{"compound": "In4As3P", "space_group": "Pmm2", "system": "holes", "method": "r²SCAN + SOC", "remark": "The undoped crystal's own electrons and holes change the coefficient by 10 μV/K or more up to 10¹⁸ per cm³ at 600 K and up to 10¹⁹ at 900 K, and the second set's often at heavier doping and lower temperature too. Those values, of which some even have their sign reversed, hang on the gap, and on giving electrons and holes the same relaxation time. r2SCAN usually makes a gap too narrow. HSE06 gives these bands a gap of 0.59 eV", "peak thermoelectric power factor per relaxation time at 300 K for a thermopower magnitude of 100 μV/K or more [×10¹⁰ W/(m K² s)]": 6.6}
{"compound": "ZnAl2B28", "space_group": "P1", "system": "electrons", "method": "r²SCAN + SOC", "remark": "The undoped crystal's own electrons and holes change the coefficient by 10 μV/K or more up to 10¹⁹ per cm³ at 900 K, and the second set's often at heavier doping and lower temperature too. Those values hang on the gap, and on giving electrons and holes the same relaxation time. r2SCAN usually makes a gap too narrow. HSE06 gives these bands a gap of 1.27 eV", "highest power factor normalised by the relaxation time at 300 K [×10¹⁰ W/(m K² s)]": 9.5, "highest power factor normalised by the relaxation time at 600 K [×10¹⁰ W/(m K² s)]": 18, "highest power factor normalised by the relaxation time at 900 K [×10¹⁰ W/(m K² s)]": 21}
{"compound": "Ca4SbAsO", "space_group": "I4mm", "system": "mobile electrons", "method": "HSE06 + SOC", "peak thermoelectric power factor per relaxation time at 600 K for a thermopower magnitude of 100 μV/K or more [×10¹⁰ W/(m K² s)]": 7.3, "peak thermoelectric power factor per relaxation time at 900 K for a thermopower magnitude of 100 μV/K or more [×10¹⁰ W/(m K² s)]": 16}
{"compound": "Ag6TaVS8", "space_group": "P-4m2", "system": "electrons", "method": "r²SCAN + SOC", "remark": "The undoped crystal's own electrons and holes change the coefficient by 10 μV/K or more up to 10¹⁸ per cm³ at 600 K and up to 10¹⁹ at 900 K, and the second set's often at heavier doping and lower temperature too. Those values, of which some even have their sign reversed, hang on the gap, and on giving electrons and holes the same relaxation time. r2SCAN usually makes a gap too narrow. HSE06 gives these bands a gap of 1.84 eV; The electrons are so heavy that they may hop rather than move in bands, which the calculation assumes", "highest power factor normalised by the relaxation time at 300 K [×10¹⁰ W/(m K² s)]": 8.2, "highest power factor normalised by the relaxation time at 600 K [×10¹⁰ W/(m K² s)]": 8.3, "highest power factor normalised by the relaxation time at 900 K [×10¹⁰ W/(m K² s)]": 6.9}
{"compound": "Mg6SeS5", "space_group": "C2/m", "system": "mobile electrons", "method": "HSE06 + SOC", "highest power factor normalised by the relaxation time at 300 K [×10¹⁰ W/(m K² s)]": 7.4, "highest power factor normalised by the relaxation time at 600 K [×10¹⁰ W/(m K² s)]": 20, "highest power factor normalised by the relaxation time at 900 K [×10¹⁰ W/(m K² s)]": 38}
{"compound": "2H-AgGaO2", "system": "p-type carriers", "method": "r²SCAN + SOC", "remark": "The undoped crystal's own electrons and holes change the coefficient by 10 μV/K or more up to 10¹⁸ per cm³ at 900 K, and the second set's often at heavier doping and lower temperature too. Those values hang on the gap, and on giving electrons and holes the same relaxation time. r2SCAN usually makes a gap too narrow. HSE06 gives these bands a gap of 2.05 eV", "highest power factor normalised by the relaxation time at 300 K [×10¹⁰ W/(m K² s)]": 48, "highest power factor normalised by the relaxation time at 600 K [×10¹⁰ W/(m K² s)]": 87, "highest power factor normalised by the relaxation time at 900 K [×10¹⁰ W/(m K² s)]": 110}
{"compound": "Ga4SnSb2Se", "space_group": "I-42m", "system": "mobile electrons", "method": "r²SCAN + SOC", "remark": "The undoped crystal's own electrons and holes change the coefficient by 10 μV/K or more up to 10¹⁸ per cm³ at 600 K and up to 10¹⁹ at 900 K, and the second set's often at heavier doping and lower temperature too. Those values hang on the gap, and on giving electrons and holes the same relaxation time. r2SCAN usually makes a gap too narrow. HSE06 gives these bands a gap of 0.59 eV", "peak thermoelectric power factor per relaxation time at 300 K for a thermopower magnitude of 100 μV/K or more [×10¹⁰ W/(m K² s)]": 3.6, "peak thermoelectric power factor per relaxation time at 600 K for a thermopower magnitude of 100 μV/K or more [×10¹⁰ W/(m K² s)]": 13, "peak thermoelectric power factor per relaxation time at 900 K for a thermopower magnitude of 100 μV/K or more [×10¹⁰ W/(m K² s)]": 33}
{"compound": "RhSbP", "space_group": "P21/c", "system": "mobile electrons", "method": "HSE06 + SOC", "highest power factor normalised by the relaxation time at 300 K [×10¹⁰ W/(m K² s)]": 23, "highest power factor normalised by the relaxation time at 600 K [×10¹⁰ W/(m K² s)]": 62, "highest power factor normalised by the relaxation time at 900 K [×10¹⁰ W/(m K² s)]": 94}
{"compound": "CaPd(BO3)2", "space_group": "R-3", "system": "p-type carriers", "method": "HSE06 + SOC", "highest power factor normalised by the relaxation time at 300 K [×10¹⁰ W/(m K² s)]": 37, "highest power factor normalised by the relaxation time at 600 K [×10¹⁰ W/(m K² s)]": 56, "highest power factor normalised by the relaxation time at 900 K [×10¹⁰ W/(m K² s)]": 63}
{"compound": "Ba2NdNbO6", "space_group": "Fm-3m", "system": "p-type carriers", "method": "hybrid DFT (HSE06)", "highest power factor normalised by the relaxation time at 300 K [×10¹⁰ W/(m K² s)]": 34, "highest power factor normalised by the relaxation time at 600 K [×10¹⁰ W/(m K² s)]": 67, "highest power factor normalised by the relaxation time at 900 K [×10¹⁰ W/(m K² s)]": 94}
{"compound": "half-Heusler TaFeSb", "space_group": "F-43m", "system": "electrons", "method": "r²SCAN + SOC", "remark": "The undoped crystal's own electrons and holes change the coefficient by 10 μV/K or more up to 10¹⁸ per cm³ at 900 K, and the second set's often at heavier doping and lower temperature too. Those values hang on the gap, and on giving electrons and holes the same relaxation time. HSE06 gives these bands a gap of 1.57 eV", "highest power factor normalised by the relaxation time at 300 K [×10¹⁰ W/(m K² s)]": 7.7, "highest power factor normalised by the relaxation time at 600 K [×10¹⁰ W/(m K² s)]": 19, "highest power factor normalised by the relaxation time at 900 K [×10¹⁰ W/(m K² s)]": 40}
{"compound": "LiTaO2", "space_group": "P63/mmc", "system": "mobile electrons", "method": "r²SCAN + SOC", "highest power factor normalised by the relaxation time at 300 K [×10¹⁰ W/(m K² s)]": 12, "highest power factor normalised by the relaxation time at 600 K [×10¹⁰ W/(m K² s)]": 29, "highest power factor normalised by the relaxation time at 900 K [×10¹⁰ W/(m K² s)]": 43}
{"compound": "iridarsenite (IrAs2)", "space_group": "P21/c", "system": "electrons", "method": "r²SCAN + SOC", "remark": "The undoped crystal's own electrons and holes change the coefficient by 10 μV/K or more up to 10¹⁹ per cm³ at 900 K, and the second set's often at heavier doping and lower temperature too. Those values hang on the gap, and on giving electrons and holes the same relaxation time. r2SCAN usually makes a gap too narrow. HSE06 gives these bands a gap of 1.28 eV", "peak thermoelectric power factor per relaxation time at 300 K for a thermopower magnitude of 100 μV/K or more [×10¹⁰ W/(m K² s)]": 5.3}
{"compound": "ordered Mg0.25Zn0.75O", "space_group": "Pmn21", "system": "mobile electrons", "method": "HSE06 + SOC", "highest power factor normalised by the relaxation time at 300 K [×10¹⁰ W/(m K² s)]": 2.2, "highest power factor normalised by the relaxation time at 600 K [×10¹⁰ W/(m K² s)]": 6.2, "highest power factor normalised by the relaxation time at 900 K [×10¹⁰ W/(m K² s)]": 11}
{"compound": "epsilon-InSe", "space_group": "P-6m2", "system": "holes", "method": "HSE06 + SOC", "highest power factor normalised by the relaxation time at 300 K [×10¹⁰ W/(m K² s)]": 5.4}
{"compound": "SrAl2S4", "space_group": "Cccm", "system": "mobile electrons", "method": "r²SCAN + SOC", "highest power factor normalised by the relaxation time at 300 K [×10¹⁰ W/(m K² s)]": 7.3, "highest power factor normalised by the relaxation time at 600 K [×10¹⁰ W/(m K² s)]": 20, "highest power factor normalised by the relaxation time at 900 K [×10¹⁰ W/(m K² s)]": 31}
{"compound": "MgGe2Se3", "space_group": "Immm", "system": "p-type carriers", "method": "r²SCAN + SOC", "remark": "The undoped crystal's own electrons and holes change the coefficient by 10 μV/K or more up to 10¹⁹ per cm³ at 900 K, and the second set's often at heavier doping and lower temperature too. Those values hang on the gap, and on giving electrons and holes the same relaxation time. r2SCAN usually makes a gap too narrow. HSE06 gives these bands a gap of 0.88 eV", "peak thermoelectric power factor per relaxation time at 300 K for a thermopower magnitude of 100 μV/K or more [×10¹⁰ W/(m K² s)]": 5.6, "peak thermoelectric power factor per relaxation time at 600 K for a thermopower magnitude of 100 μV/K or more [×10¹⁰ W/(m K² s)]": 22, "peak thermoelectric power factor per relaxation time at 900 K for a thermopower magnitude of 100 μV/K or more [×10¹⁰ W/(m K² s)]": 70}
{"compound": "La2HfN2Se2", "space_group": "I4/mmm", "system": "mobile electrons", "method": "r²SCAN + SOC", "remark": "The undoped crystal's own electrons and holes change the coefficient by 10 μV/K or more up to 10¹⁸ per cm³ at 900 K, and the second set's often at heavier doping and lower temperature too. Those values hang on the gap, and on giving electrons and holes the same relaxation time. r2SCAN usually makes a gap too narrow. HSE06 gives these bands a gap of 1.59 eV", "highest power factor normalised by the relaxation time at 300 K [×10¹⁰ W/(m K² s)]": 7.6, "highest power factor normalised by the relaxation time at 600 K [×10¹⁰ W/(m K² s)]": 20, "highest power factor normalised by the relaxation time at 900 K [×10¹⁰ W/(m K² s)]": 39}
{"compound": "ScSiSe3", "space_group": "R-3", "system": "p-type carriers", "method": "r²SCAN + SOC", "remark": "The undoped crystal's own electrons and holes change the coefficient by 10 μV/K or more up to 10¹⁸ per cm³ at 900 K, and the second set's often at heavier doping and lower temperature too. Those values hang on the gap, and on giving electrons and holes the same relaxation time. r2SCAN usually makes a gap too narrow. HSE06 gives these bands a gap of 2.02 eV", "highest power factor normalised by the relaxation time at 300 K [×10¹⁰ W/(m K² s)]": 20, "highest power factor normalised by the relaxation time at 600 K [×10¹⁰ W/(m K² s)]": 27, "highest power factor normalised by the relaxation time at 900 K [×10¹⁰ W/(m K² s)]": 28}
{"compound": "chalcopyrite ZnSiAs2", "space_group": "I-42d", "system": "mobile electrons", "method": "HSE06 + SOC", "highest power factor normalised by the relaxation time at 300 K [×10¹⁰ W/(m K² s)]": 15, "highest power factor normalised by the relaxation time at 600 K [×10¹⁰ W/(m K² s)]": 54, "highest power factor normalised by the relaxation time at 900 K [×10¹⁰ W/(m K² s)]": 100}
{"compound": "hexagonal Pd2Ge", "space_group": "P-62m", "system": "p-type carriers", "method": "HSE06 + SOC", "highest power factor normalised by the relaxation time at 300 K [×10¹⁰ W/(m K² s)]": 0.59, "highest power factor normalised by the relaxation time at 600 K [×10¹⁰ W/(m K² s)]": 2.2, "highest power factor normalised by the relaxation time at 900 K [×10¹⁰ W/(m K² s)]": 4.5}
{"compound": "ZrSnO4", "space_group": "I-4m2", "system": "mobile electrons", "method": "HSE06 + SOC", "highest power factor normalised by the relaxation time at 300 K [×10¹⁰ W/(m K² s)]": 2.9, "highest power factor normalised by the relaxation time at 600 K [×10¹⁰ W/(m K² s)]": 7.9, "highest power factor normalised by the relaxation time at 900 K [×10¹⁰ W/(m K² s)]": 14}
{"compound": "Sr6ScGa(BO3)6", "space_group": "R-3", "system": "mobile electrons", "method": "r²SCAN + SOC", "remark": "The electrons are so heavy that they may hop rather than move in bands, which the calculation assumes", "highest power factor normalised by the relaxation time at 300 K [×10¹⁰ W/(m K² s)]": 1.7, "highest power factor normalised by the relaxation time at 600 K [×10¹⁰ W/(m K² s)]": 1.1, "highest power factor normalised by the relaxation time at 900 K [×10¹⁰ W/(m K² s)]": 1.1}
{"compound": "NbV3O10", "space_group": "P-4m2", "system": "p-type carriers", "method": "r²SCAN + SOC", "highest power factor normalised by the relaxation time at 300 K [×10¹⁰ W/(m K² s)]": 6.2, "highest power factor normalised by the relaxation time at 600 K [×10¹⁰ W/(m K² s)]": 14, "highest power factor normalised by the relaxation time at 900 K [×10¹⁰ W/(m K² s)]": 20}
{"compound": "Li3DySb2", "space_group": "P-3m1", "system": "p-type carriers", "method": "hybrid DFT (HSE06)", "highest power factor normalised by the relaxation time at 300 K [×10¹⁰ W/(m K² s)]": 3.7, "highest power factor normalised by the relaxation time at 600 K [×10¹⁰ W/(m K² s)]": 13, "highest power factor normalised by the relaxation time at 900 K [×10¹⁰ W/(m K² s)]": 28}
{"compound": "ordered AgInTe1.5S0.5", "space_group": "C2", "system": "p-type carriers", "method": "HSE06 + SOC", "highest power factor normalised by the relaxation time at 300 K [×10¹⁰ W/(m K² s)]": 5.5, "highest power factor normalised by the relaxation time at 600 K [×10¹⁰ W/(m K² s)]": 18, "highest power factor normalised by the relaxation time at 900 K [×10¹⁰ W/(m K² s)]": 31}
{"compound": "GaAl2N3", "space_group": "Cc", "system": "mobile electrons", "method": "r²SCAN + SOC", "peak thermoelectric power factor per relaxation time at 300 K for a thermopower magnitude of 100 μV/K or more [×10¹⁰ W/(m K² s)]": 8.7}
{"compound": "La2B4O9", "space_group": "P-1", "system": "p-type carriers", "method": "HSE06 + SOC", "remark": "The holes are so heavy that they may hop rather than move in bands, which the calculation assumes", "highest power factor normalised by the relaxation time at 300 K [×10¹⁰ W/(m K² s)]": 6.7, "highest power factor normalised by the relaxation time at 600 K [×10¹⁰ W/(m K² s)]": 7.1, "highest power factor normalised by the relaxation time at 900 K [×10¹⁰ W/(m K² s)]": 8.3}
{"compound": "AgInTeSe", "space_group": "Cc", "system": "holes", "method": "r²SCAN + SOC", "remark": "The undoped crystal's own electrons and holes change the coefficient by 10 μV/K or more up to 10¹⁸ per cm³ at 600 K and up to 10¹⁹ at 900 K, and the second set's often at heavier doping and lower temperature too. Those values, of which some even have their sign reversed, hang on the gap, and on giving electrons and holes the same relaxation time. r2SCAN usually makes a gap too narrow. HSE06 gives these bands a gap of 0.81 eV", "highest power factor normalised by the relaxation time at 300 K [×10¹⁰ W/(m K² s)]": 5.9, "highest power factor normalised by the relaxation time at 600 K [×10¹⁰ W/(m K² s)]": 19, "highest power factor normalised by the relaxation time at 900 K [×10¹⁰ W/(m K² s)]": 34}
{"compound": "RuPS", "space_group": "P21/c", "system": "holes", "method": "r²SCAN + SOC", "remark": "The undoped crystal's own electrons and holes change the coefficient by 10 μV/K or more up to 10¹⁸ per cm³ at 600 K and up to 10¹⁹ at 900 K, and the second set's often at heavier doping and lower temperature too. Those values hang on the gap, and on giving electrons and holes the same relaxation time. r2SCAN usually makes a gap too narrow. HSE06 gives these bands a gap of 1.23 eV", "highest power factor normalised by the relaxation time at 300 K [×10¹⁰ W/(m K² s)]": 14, "highest power factor normalised by the relaxation time at 600 K [×10¹⁰ W/(m K² s)]": 40, "highest power factor normalised by the relaxation time at 900 K [×10¹⁰ W/(m K² s)]": 60}
{"compound": "monoclinic double perovskite Sr2YNbO6", "system": "mobile electrons", "method": "r²SCAN + SOC", "highest power factor normalised by the relaxation time at 300 K [×10¹⁰ W/(m K² s)]": 24, "highest power factor normalised by the relaxation time at 600 K [×10¹⁰ W/(m K² s)]": 52, "highest power factor normalised by the relaxation time at 900 K [×10¹⁰ W/(m K² s)]": 72}
{"compound": "Ba3Sc4O9", "space_group": "R-3m", "system": "p-type carriers", "method": "r²SCAN + SOC", "peak thermoelectric power factor per relaxation time at 300 K for a thermopower magnitude of 100 μV/K or more [×10¹⁰ W/(m K² s)]": 4.8}